1. Zn2GeO4 (R-3, rhombohedral): PBE0 calculated smallest valence-to-conduction band separation at the same k-point 4.78 eV [observed: band gap = 4.68 eV]
2. Sr6SnSiO2 (P4/mmm), on the lattice of Ca6SnSiO2: r²SCAN average nearest-neighbor distance 2.577 Å, average nearest-neighbor distance at the 2-coordinate Sr site 2.384 Å
3. Mg6PtGa2 (P-62m, hexagonal): r²SCAN ε_2 at 0.5 eV excluding the intraband (Drude) term 89, ε_2 at 0.75 eV excluding the intraband (Drude) term 79, ε_2 at 1 eV excluding the intraband (Drude) term 60, ε_2 at 1.25 eV excluding the intraband (Drude) term 40, ε_2 at 1.5 eV excluding the intraband (Drude) term 33, ε_2 at 2 eV excluding the intraband (Drude) term 25
4. Zr2TiSn (P4/mmm, tetragonal): r²SCAN formation enthalpy -0.35 eV per atom
5. SrCa(CO3)2 (Pmc21), (100) surface, ending in O over SrCO, from the bulk band edges: r²SCAN surface ionization potential 7.16 eV
6. GaCrO3 (C2/c, monoclinic): r2SCAN+U incompressibility 159 GPa
7. YScPd2 (P4/mmm): r²SCAN ε_2 at 0.5 eV excluding the intraband (Drude) term 16, ε_2 at 0.75 eV excluding the intraband (Drude) term 6.0, ε_2 at 1 eV excluding the intraband (Drude) term 8.8, ε_2 at 1.25 eV excluding the intraband (Drude) term 14, ε_2 at 1.5 eV excluding the intraband (Drude) term 13, ε_2 at 2 eV excluding the intraband (Drude) term 6.6
8. BiSc6Se5 (C2/m, monoclinic): r²SCAN incompressibility 82 GPa